Computed values

Compound, Symmetry, Functional, Result, experiment
Ti4O7, P-1, vdW-DF-cx, formation energy from the elements -3.13 eV atom⁻¹, formation enthalpy = -3389.6 kJ/mol (298 K)
Ca₂PdPt₄Ge₃, P4̄m2, r²SCAN, product of resistivity and electron mean free path along the least favourable axis 31.3 ×10⁻¹⁶ Ω m², -